First-principles data

formula & symmetry & case & theory & remark & Seebeck coefficient (1e+18 cm⁻³ doping, 600 K) [μV/K] & Seebeck coefficient (1e+19 cm⁻³ doping, 600 K) [μV/K] & Seebeck coefficient (1e+20 cm⁻³ doping, 600 K) [μV/K] & Seebeck coefficient (1e+21 cm⁻³ doping, 600 K) [μV/K] \\
\hline
AgVF6 & C2/m & holes & HSE06+SOC & - & 796 & 598 & 400 & 212 \\
1T-PtS2 & P-3m1 & holes & r2SCAN+SOC & The undoped crystal's own electrons and holes change the coefficient by 10 μV/K or more up to 10¹⁸ per cm³ at 600 K and up to 10¹⁹ at 900 K, and the second set's often at heavier doping and lower temperature too. Those values, of which some even have their sign reversed, hang on the gap, and on giving electrons and holes the same relaxation time. r2SCAN usually makes a gap too narrow. HSE06 gives these bands a gap of 1.29 eV & 697 & 517 & 320 & 137 \\